formula; symmetry; functional; result
hcp Dy; P63/mmc; DFT (r2SCAN); "interband ε2 at 0.5 eV 28; interband ε2 at 0.75 eV 25; interband ε2 at 1 eV 27; interband ε2 at 1.25 eV 25; interband ε2 at 1.5 eV 24; interband ε2 at 2 eV 20"
Mo2P3; P-6m2; DFT (r2SCAN); "interband ε2 at 0.5 eV 4.1; interband ε2 at 0.75 eV 7.8; interband ε2 at 1 eV 10; interband ε2 at 1.25 eV 11; interband ε2 at 1.5 eV 11; interband ε2 at 2 eV 14"
USn3; Pm-3m; DFT (r2SCAN); "interband ε2 at 0.5 eV 100; interband ε2 at 0.75 eV 51; interband ε2 at 1 eV 44; interband ε2 at 1.25 eV 39; interband ε2 at 1.5 eV 34; interband ε2 at 2 eV 25"
Mg8NiAg2; C2/m; DFT (r2SCAN); "interband ε2 at 0.5 eV 118; interband ε2 at 0.75 eV 45; interband ε2 at 1 eV 24; interband ε2 at 1.25 eV 20; interband ε2 at 1.5 eV 24; interband ε2 at 2 eV 21"
RuNi8S8; Fm-3m; DFT (r2SCAN); "interband ε2 at 3 eV 8.6; interband ε2 at 5 eV 3.9"
Ni2Y2SiC; Immm; DFT (r2SCAN); "interband ε2 at 0.5 eV 32; interband ε2 at 0.75 eV 22; interband ε2 at 1 eV 22; interband ε2 at 1.25 eV 15; interband ε2 at 1.5 eV 10; interband ε2 at 2 eV 11"
SrMnCoP2; I-4m2; DFT (r2SCAN); "interband ε2 at 3 eV 8.8; interband ε2 at 5 eV 7.0"
Zr5Ge2As2; Cmce; DFT (r2SCAN); "interband ε2 at 0.5 eV 67; interband ε2 at 0.75 eV 48; interband ε2 at 1 eV 36; interband ε2 at 1.25 eV 28; interband ε2 at 1.5 eV 21; interband ε2 at 2 eV 14"
TlPdHo; P-62m; DFT (r2SCAN); "interband ε2 at 0.5 eV 33; interband ε2 at 0.75 eV 31; interband ε2 at 1 eV 37; interband ε2 at 1.25 eV 24; interband ε2 at 1.5 eV 25; interband ε2 at 2 eV 19"
Y10Ge3Si3; P-62m; DFT (r2SCAN); "interband ε2 at 0.5 eV 20; interband ε2 at 0.75 eV 19; interband ε2 at 1 eV 14; interband ε2 at 1.25 eV 16; interband ε2 at 1.5 eV 21; interband ε2 at 2 eV 17"
Co2Sc3Ge3; Cmcm; DFT (r2SCAN); "interband ε2 at 3 eV 14; interband ε2 at 5 eV 9.1"
SnZrMg; Pnma; DFT (r2SCAN); "interband ε2 at 3 eV 17; interband ε2 at 5 eV 13"
Ti7NiC5; Cmcm; DFT (r2SCAN); "interband ε2 at 0.5 eV 56; interband ε2 at 0.75 eV 46; interband ε2 at 1 eV 32; interband ε2 at 1.25 eV 26; interband ε2 at 1.5 eV 22; interband ε2 at 2 eV 18"
CeNiB4; I4/mmm; DFT (r2SCAN); "interband ε2 at 3 eV 11; interband ε2 at 5 eV 7.4"
Au3AgY2; P4mm; DFT (r2SCAN); "interband ε2 at 0.5 eV 12; interband ε2 at 0.75 eV 9.9; interband ε2 at 1 eV 11; interband ε2 at 1.25 eV 15; interband ε2 at 1.5 eV 19; interband ε2 at 2 eV 20"
BaSr2Cd4; Immm; DFT (r2SCAN); "interband ε2 at 3 eV 3.3; interband ε2 at 5 eV 3.1"
SrLa2Rh2; C2/m; DFT (r2SCAN); "interband ε2 at 3 eV 13; interband ε2 at 5 eV 5.6"
Pt3YB; P2_1/m; DFT (r2SCAN); "interband ε2 at 0.5 eV 28; interband ε2 at 0.75 eV 35; interband ε2 at 1 eV 40; interband ε2 at 1.25 eV 36; interband ε2 at 1.5 eV 30; interband ε2 at 2 eV 20"
Pd2Nb3; I4/mmm; DFT (r2SCAN); "interband ε2 at 3 eV 17; interband ε2 at 5 eV 12"
YGa6; P4/nbm; DFT (r2SCAN); "interband ε2 at 0.5 eV 34; interband ε2 at 0.75 eV 41; interband ε2 at 1 eV 41; interband ε2 at 1.25 eV 45; interband ε2 at 1.5 eV 46; interband ε2 at 2 eV 36"
W2Ti2C3; C2/m; DFT (r2SCAN); "interband ε2 at 0.5 eV 29; interband ε2 at 0.75 eV 24; interband ε2 at 1 eV 25; interband ε2 at 1.25 eV 27; interband ε2 at 1.5 eV 29; interband ε2 at 2 eV 22"
Pd2ScBa; P4/mmm; DFT (r2SCAN); "interband ε2 at 0.5 eV 30; interband ε2 at 0.75 eV 24; interband ε2 at 1 eV 24; interband ε2 at 1.25 eV 23; interband ε2 at 1.5 eV 23; interband ε2 at 2 eV 13"
Ir2Ni; P-3m1; DFT (r2SCAN); "interband ε2 at 0.5 eV 200; interband ε2 at 0.75 eV 127; interband ε2 at 1 eV 79; interband ε2 at 1.25 eV 47; interband ε2 at 1.5 eV 36; interband ε2 at 2 eV 25"
Nb2IrGa; Pmmm; DFT (r2SCAN); "interband ε2 at 3 eV 22; interband ε2 at 5 eV 13"
Y3Rh9Si2Bi3; P-62m; DFT (r2SCAN); "interband ε2 at 3 eV 12; interband ε2 at 5 eV 11"
antiperovskite RhFe3N; -; DFT (r2SCAN); "interband ε2 at 0.5 eV 57; interband ε2 at 0.75 eV 48; interband ε2 at 1 eV 44; interband ε2 at 1.25 eV 21; interband ε2 at 1.5 eV 16; interband ε2 at 2 eV 18"
Pt4Pd3Sb; I4/mmm; DFT (r2SCAN); "interband ε2 at 3 eV 13; interband ε2 at 5 eV 6.0"
Sc2TiNi3; Immm; DFT (r2SCAN); "interband ε2 at 0.5 eV 52; interband ε2 at 0.75 eV 37; interband ε2 at 1 eV 34; interband ε2 at 1.25 eV 34; interband ε2 at 1.5 eV 26; interband ε2 at 2 eV 18"
Ga2Zr5C3; R-3m; DFT (r2SCAN); "interband ε2 at 0.5 eV 31; interband ε2 at 0.75 eV 26; interband ε2 at 1 eV 20; interband ε2 at 1.25 eV 17; interband ε2 at 1.5 eV 20; interband ε2 at 2 eV 18"
BiSn4Te2Se; P2/m; r2SCAN+rVV10; "interband ε2 at 0.5 eV 26; interband ε2 at 0.75 eV 17; interband ε2 at 1 eV 34; interband ε2 at 1.25 eV 73; interband ε2 at 1.5 eV 67; interband ε2 at 2 eV 35"
La6Cu5Au; Immm; DFT (r2SCAN); "interband ε2 at 3 eV 8.6; interband ε2 at 5 eV 7.4"
In2ZnMg3; P4/mmm; DFT (r2SCAN); "interband ε2 at 3 eV 6.2; interband ε2 at 5 eV 1.2"